{"compound": "Sb", "space_group": "Pm-3m, cubic", "method": "LAK", "cell volume V (1 atom) [Å³]": 31.72}
{"compound": "Sr2GaSe4", "space_group": "P2_1/c, monoclinic", "method": "r²SCAN", "cell volume V [Å³]": 1562, "number of atoms in the cell": 56}
{"compound": "CaZnSi2O6", "space_group": "C2/c, monoclinic", "method": "r²SCAN", "cell volume V (40 atoms) [Å³]": 498.0, "volume per atom [Å³]": 12.45}
{"compound": "CaSnGeP2", "space_group": "R3m", "method": "BEEF-vdW", "cell volume V (hexagonal axes, Z = 3) [Å³]": 358.5, "volume per atom [Å³]": 23.90}
{"compound": "Ti6HfSiC4", "space_group": "P-6m2", "method": "PBEsol", "cell volume V [Å³]": 150.2, "number of atoms in the cell": 12}
{"compound": "Ba3O2Se", "space_group": "I4/mmm, tetragonal", "method": "MACE-MPA-0 (machine-learned potential)", "cell volume V [Å³]": 337.4, "number of formula units Z": 2}
{"compound": "YNiSn4", "space_group": "Cmmm, orthorhombic", "method": "r²SCAN", "cell volume V [Å³]": 558.0, "number of atoms in the cell": 24}
{"compound": "LaSmCuO4", "space_group": "I4mm, tetragonal", "method": "PBE", "cell volume V (Z = 2) [Å³]": 194.4}
{"compound": "Ba3CdN", "space_group": "P6_3/mmc, hexagonal", "method": "PBEsol", "cell volume V [Å³]": 345.3, "number of formula units Z": 2, "volume per atom [Å³]": 34.53}
{"compound": "MgCd5S2Te4", "space_group": "P3m1", "method": "PET-MAD-S 1.6 (machine-learned potential)", "cell volume V [Å³]": 376.4, "number of atoms in the cell": 12}
{"compound": "Ir7NiSn3Ge", "space_group": "Cm, monoclinic", "method": "SevenNet-l3i5 (machine-learned potential)", "cell volume V [Å³]": 381.2, "number of formula units Z": 2, "volume per atom [Å³]": 15.88}
{"compound": "wurtzite ZnSe", "space_group": "P6_3mc, hexagonal", "method": "PBEsol", "cell volume V (Z = 2) [Å³]": 89.83, "volume per atom [Å³]": 22.46}
{"compound": "AgGaO2", "space_group": "P4/mmm, tetragonal", "method": "LDA", "cell volume V [Å³]": 48.87, "number of formula units Z": 1}
{"compound": "TaNb4Bi", "space_group": "Pmmn, orthorhombic", "method": "r²SCAN", "cell volume V [Å³]": 256.6, "number of formula units Z": 2, "volume per atom [Å³]": 21.38}
{"compound": "Ba4CoNi3Ga8", "space_group": "Cm, monoclinic", "method": "r²SCAN", "cell volume V (Z = 2) [Å³]": 699.3}
{"compound": "ZnN", "space_group": "F-43m, cubic", "method": "r²SCAN", "cell volume V (Z = 4) [Å³]": 92.55, "volume per atom [Å³]": 11.57}
{"compound": "Mg5ZnS2Te4", "space_group": "Cm, monoclinic", "method": "HISS", "cell volume V [Å³]": 688.0, "number of atoms in the cell": 24}
{"compound": "WSSe", "space_group": "P-3m1, trigonal", "method": "PBE+D3(BJ)", "cell volume V (Z = 2) [Å³]": 111.7}
{"compound": "Zr2TaNb5S12", "space_group": "P1, triclinic", "method": "r²SCAN", "cell volume V [Å³]": 430.4, "number of formula units Z": 1, "volume per atom [Å³]": 21.52}
{"compound": "CsPbGeO3F", "space_group": "P-6m2, hexagonal", "method": "HSE06", "cell volume V [Å³]": 150.8, "number of formula units Z": 1}
{"compound": "Ba2ZrTiO6", "space_group": "Fm-3m, cubic", "method": "r²SCAN+D3(BJ)-ATM", "cell volume V [Å³]": 546.0, "number of atoms in the cell": 40}
{"compound": "Sn2GeSiS8", "space_group": "Pmmm, orthorhombic", "method": "SevenNet-0 (machine-learned potential)", "remark": "doubtful: it relaxed to a cell whose proportions differ from the given one's by over 8%", "cell volume V [Å³]": 279.9, "number of atoms in the cell": 12, "volume per atom [Å³]": 23.33}
{"compound": "Hf3RuCo2", "space_group": "P-3m1, trigonal", "method": "PBEsol", "cell volume V [Å³]": 189.0, "number of atoms in the cell": 12, "volume per atom [Å³]": 15.75}
{"compound": "La2PtCdGe2", "space_group": "P-6m2, hexagonal", "method": "PBEsol", "cell volume V [Å³]": 141.7, "number of atoms in the cell": 6, "volume per atom [Å³]": 23.61}
{"compound": "MgSn2S3", "space_group": "Immm, orthorhombic", "method": "r²SCAN+rVV10", "cell volume V [Å³]": 266.2, "number of formula units Z": 2}
{"compound": "Cu2MgSiSe2Te2", "space_group": "C2, monoclinic", "method": "PET-MAD-S 1.6 (machine-learned potential)", "cell volume V (Z = 2) [Å³]": 395.8}
{"compound": "Sc2SbSe", "space_group": "C2/m", "method": "PBEsol", "cell volume V (Z = 2) [Å³]": 175.6}
{"compound": "Ba4FeRh2O9", "space_group": "P321, trigonal", "method": "r²SCAN+U", "cell volume V (48 atoms) [Å³]": 724.8, "volume per atom [Å³]": 15.10}
{"compound": "NbW", "space_group": "R-3m, rhombohedral", "method": "PET-OMat-S (machine-learned potential)", "cell volume V (hexagonal axes) [Å³]": 105.6, "number of atoms in the cell": 6}
{"compound": "TiAl3-type VPt3", "method": "SOGGA11", "cell volume V [Å³]": 117.9, "number of atoms in the cell": 8}
{"compound": "NdVO4", "space_group": "I41/amd", "method": "rev-vdW-DF2", "cell volume V (Z = 4) [Å³]": 349.7}
{"compound": "La3Ni4", "space_group": "R-3m, rhombohedral", "method": "r²SCAN", "cell volume V (hexagonal axes, Z = 3) [Å³]": 489.1}